Computed values

compound & space group & system & theory & remark & result \\
\hline
Cs₃MnCl₅ & I4/mcm, #140 & - & r2SCAN+U+rVV10 & - & volume scaling exponent of the magnetic moment 0.00; bulk modulus B 15.9 GPa \\
SrMgSi4 & P6/mmm & - & PBEsol & - & average volume per atom 19.0 Å3/atom \\
Ca₂Au₇Al₃ (10-11) surface & P-6m2, #187 & - & r²SCAN & - & specific surface energy 0.85 J/m² \\
BaIn₄Te₇ & Pmn2₁, #31 & - & r2SCAN+rVV10 & - & avg. Bader vol. (Ba) 34.3 Å³; avg. Bader vol. (In) 23.6 Å³; avg. Bader vol. (Te) 45.3 Å³ \\
PbAc₃Ga₅O₁₄ & P321, #150 & - & r²SCAN & without LO-TO splitting & highest phonon wavenumber at q = 0 (without LO–TO splitting) 747 cm-1 \\
FeIr & C2/m & - & r²SCAN & - & Fe–Ir nearest-neighbor distance 2.61 Å \\
γ-Mg₂GeO₄ & - & 600 K & r²SCAN & - & phonon thermal conductivity (κ_ph) 15 W/m-K; phonon thermal conductivity of the isotopically pure crystal 15 W/m-K; polycrystalline lattice thermal conductivity (100 nm grain size) 9.9 W/m-K; phonon thermal diffusivity 4.0 mm²/s; isochoric heat capacity Cv 3.75 MJ/(m³ K); heat-capacity-weighted anharmonic phonon linewidth as a percentage of frequency 1.9 \\
TmTa2Fe9 & R-3m & - & r²SCAN & - & modulus of rigidity 97 GPa; Young's modulus 245 GPa \\
BaZn(BO₃)F & P-6, #174 & - & r²SCAN & signs depend on the cell's orientation & second-order NLO tensor element d11 1.83 pm/V; second-order NLO tensor element d22 0.82 pm/V \\
Mg₅ZnGa₆ & Immm, #71 & - & r²SCAN & - & imaginary part of the interband dielectric function at 0.5 eV 72; imaginary part of the interband dielectric function at 0.75 eV 29; imaginary part of the interband dielectric function at 1 eV 39; imaginary part of the interband dielectric function at 1.25 eV 35; imaginary part of the interband dielectric function at 1.5 eV 19; imaginary part of the interband dielectric function at 2 eV 23 \\
HfZr₅N₆ & P-6m2, #187 & Mo_Zr defect (site 1 of 3), 1 of 20 replaced & SG4 & - & near-Fermi-level density of states (DOS, window half-width ≈ 0.4 eV) 0.278 states/eV per atom \\
TiAu₆Sn & C2/m, #12 & (001) biaxial strain, ε = +1.5% & r²SCAN & - & near-Fermi-level density of states (DOS, window half-width ≈ 0.2 eV) 0.471 states/eV per atom; total energy per atom referenced to zero strain 2.023 meV/atom; half-trace of the in-plane stress tensor (compression negative) 1.296 GPa \\
Sr₄Sn₂Bi₅ & P2/m, #10 & - & r2SCAN+rVV10 & - & plasma frequency 3.92 eV; rms band velocity at the Fermi level 6.84 ×10⁵ m/s; ρ_0 × λ 23.5 ×10⁻¹⁶ Ω m²; minimum unscreened plasma frequency 3.38 eV; ħω_p (max) 4.43 eV; ρ_0λ along the best axis 21.7 ×10⁻¹⁶ Ω m² \\
BaPr₂PdO₅ & P4/mbm, #127 & 600 K & r²SCAN & - & frequency below which phonons contribute 50% of κ_L in 100 nm grains 93 cm-1; frequency below which phonons contribute 90% of κ_L in 100 nm grains 379 cm-1 \\
TiNbGaC & P-6m2, #187 & Hf_Nb defect, 1 of 8 replaced & PBEsol & - & energy of substitution -0.19 eV \\
cubic K₃AlF₆ & - & - & r²SCAN & - & conduction-band effective mass 0.56 m0 \\
ZrPdAuIn & F-43m, #216 & (111) biaxial strain, ε = -1% & r2SCAN-L & - & average volume per atom 18.7 Å3/atom \\
MoOCl₃ & P2₁/c, #14 & - & r2SCAN+U+rVV10 & - & 11 component of the elastic stiffness tensor in Voigt notation 24.0 GPa; 12 component of the elastic stiffness tensor in Voigt notation 4.2 GPa; 13 component of the elastic stiffness tensor in Voigt notation 6.1 GPa; 22 component of the elastic stiffness tensor in Voigt notation 28.5 GPa; 23 component of the elastic stiffness tensor in Voigt notation 11.4 GPa; 33 component of the elastic stiffness tensor in Voigt notation 44.3 GPa \\
epsilon-Ti₂N & P4₂/mnm, #136 & - & r²SCAN & - & λ_e-ph 0.36; partial λ of the lowest three phonon branches relative to λ_tot 23 %; T_c 0.23 K; T_c^aniso 0.37 K; McMillan T_c 0.27 K; superconducting transition temperature from the Allen–Dynes formula 0.27 K \\
MgIr₂O₆ (110) surface & P4₂/mnm, #136 & terminated by 2 O, with O beneath & r²SCAN & - & magnetization integrated within the sphere around each topmost Ir atom 0.48 μB \\
Ti₂Si₅C₇ & R3m, #160 & (0001) biaxial strain, ε = -1.5% & MACE-MPA-0 (machine-learned potential) & - & total energy per atom referenced to zero strain 6.980 meV/atom; half-trace of the in-plane stress tensor (compression negative) -6.665 GPa \\
BaSrSiS₄ (010) surface & P2₁/m, #11 & terminated by half a plane of S, with BaSrSiS₂ beneath & r2SCAN+rVV10 & - & specific surface energy 0.52 J/m² \\
MnN & F-43m, #216 & - & r²SCAN & - & average volume per atom 11.0 Å3/atom \\
RuO4 & C2/c & +1.5% uniaxial strain along [100] & PBEsol0 & - & photon energy at which the absorption coefficient reaches 10 μm⁻¹ 4.382 eV; optical reflectivity at a wavelength of 589 nm 15.77 %; optical constant n at 589 nm 2.317; optical extinction coefficient at a wavelength of 589 nm 0.000; optical constant n at 193 nm 1.545; optical extinction coefficient at a wavelength of 193 nm 0.490 \\